DFT results

crystal; space group; functional; remark; result
orthorhombic lithium scandium tetrafluoride (LiScF4); Cccm; DFT (r2SCAN); -; total spin moment 0.00 μB per formula unit
A-site-ordered perovskite NaCu3Ru4O12; -; DFT (r2SCAN); -; magnetic moment 6.0 μB/formula unit
rhombohedral barium calcium nickel fluoride Ba2CaNi3F12; R-3m; r²SCAN+U; -; magnetic moment per formula unit 2.00 μB
tetragonal CsRb2SiF7; P4/mbm; DFT (r2SCAN); -; total spin moment per formula unit 0.00 μB
monoclinic cobalt(II) thiocyanate (Co(SCN)2); C2/m; r²SCAN+rVV10; the magnetic order is undecided; magnetic moment 0.00 μB per formula unit
trigonal MgPNS2; P-3; r²SCAN+rVV10; -; magnetic moment 0.00 μB per formula unit
orthorhombic scandium cobalt phosphide ScCoP; Pnma; DFT (r2SCAN); -; magnetic moment 0.88 μB/formula unit
orthorhombic yttrium manganese silicide YMn2Si2; Fmmm; DFT (LDA); another spin order may be lower; net magnetic moment 3.52 μB per formula unit
cubic lead vanadium fluoride PbVF6; Fm-3m; r²SCAN+U; the magnetic order is undecided; total magnetic moment per formula unit 1.00 μB
triclinic Li12Mo5PoO24; P1; hybrid DFT (HSE06); -; magnetic moment 0.00 μB per formula unit
monoclinic rubidium manganese iron sulfide RbMnFeS3; C2/m; DFT (r2SCAN); -; total spin moment 0.00 μB per formula unit
monoclinic SrLaO2(O2); Cm; DFT (r2SCAN); the magnetic order is undecided; net magnetisation per formula unit 1.00 μB
cubic intermetallic Co3Ga; Pm-3m; WC; -; magnetic moment 3.94 μB/formula unit
cubic intermetallic Ni3Pd; Fm-3m; DFT (PBE); another spin order may be lower; M_tot 2.27 μB per formula unit
Ti2MnSeS5; Cm; DFT (r2SCAN); another spin order may be lower; total magnetic moment 3.00 μB per formula unit
monoclinic cobalt monoaluminide (CoAl); C2/m; DFT (PBEsol); -; net moment 0.20 μB/formula unit
tetragonal strontium titanium ruthenium oxide Sr2TiRuO6; P4/mmm; LDA (VWN); doubtful; total spin moment 0.34 μB per formula unit
rhombohedral RbCeSeS; R3m; r²SCAN+rVV10; -; total magnetic moment per formula unit 1.0 μB
SrMnSn; P4/nmm; rev-vdW-DF2; -; net magnetic moment 0.00 μB/formula unit
orthorhombic Cd2AsI; Pna2_1; r²SCAN+rVV10; -; net magnetisation per formula unit 0.00 μB
rhombohedral strontium gallium chloride SrGaCl3; R3c; r²SCAN+rVV10; -; magnetic moment 0.00 μB/formula unit
Gd2MoO6; C2/c; DFT (r2SCAN); the magnetic order is undecided; net moment 0.00 μB/formula unit
CeMg3; Fm-3m; DFT (r2SCAN); -; total magnetic moment 0.00 μB/formula unit
orthorhombic Cr3BO6; Pnma; r²SCAN+U; the magnetic order is undecided; M_tot 0.00 μB per formula unit
Zr4O5N2; Cm; r²SCAN+rVV10; -; net magnetic moment 0.00 μB per formula unit
cubic intermetallic MoCo4Pt; F-43m; DFT (r2SCAN); -; net moment per formula unit 6.33 μB
spinel manganese(IV) oxide; -; r²SCAN+U; -; net moment 3.0 μB/formula unit
tetragonal intermetallic Nb2MoRh; P4_2/mmc; DFT (r2SCAN); -; total magnetic moment 0.00 μB/formula unit
trigonal Mn4S3Se; P3m1; DFT (r2SCAN); other calculations of this phase find no net moment; net magnetic moment 20.0 μB per formula unit
tetragonal Li4OBr2; I4/mmm; r²SCAN+D4; -; net moment 0.00 μB/formula unit
orthorhombic scandium molybdenum nitride Sc3MoN5; Pnma; DFT (r2SCAN); -; net moment per formula unit 0.00 μB
rhombohedral iron chromium oxide Fe2CrO6; R3m; r²SCAN+U; -; magnetic moment 0.00 μB/formula unit